Computed values

According to PET-OMat-S+D3(BJ) (machine-learned potential), a nanosheet of diyttrium triselenide (R-3m, no. 166) (1 layer) has a cleaving energy of 0.32 J m-2. According to rev-vdW-DF2, a sheet of Hf2ZrSSe5 (Cm) (1 layer) has a cleaving energy of 0.31 J m-2. At the LDA level, a sheet of BiAlS3 (P3m1) (3 layers) shows a cleaving energy of 0.32 J m-2. According to PBE+D3(BJ), a sheet of stibnite Sb2S3 (Pnma) (3 layers) has a cleaving energy of 0.58 J m-2. According to PBE+D3(BJ), a nanosheet of MoSeTe (P-3m1, no. 164) (2 layers) has a cleaving energy of 0.56 J m-2. At the PBE+D3(BJ) level, a nanosheet of BiSb3Te6 (Cm, no. 8) (2 layers) shows a cleaving energy of 0.47 J m-2. According to rev-vdW-DF2, a nanosheet of ordered Sn0.75Ge0.25O (P21, no. 4) (2 layers) has a cleaving energy of 0.34 J m-2. At the PET-OMAD-S+D3(BJ) (machine-learned potential) level, a sheet of BiAsSeTe2 (R3m) (2 layers) shows a cleaving energy of 0.78 J m-2. According to rev-vdW-DF2, a nanosheet of rhombohedral graphite (carbon) (2 layers) has a cleaving energy of 0.39 J m-2. At the PBE+D3(BJ) level, a nanosheet of niobium molybdenum sulfide (NbMoS4) (Cm, no. 8) (1 layer) shows a cleaving energy of 0.57 J m-2. At the rev-vdW-DF2 level, a sheet of WMoO6 (Amm2) (1 layer) shows a cleaving energy of 0.29 J m-2. According to r²SCAN+D3(BJ), a nanosheet of SSeW (P3m1, no. 156) (2 layers) has a cleaving energy of 0.50 J m-2.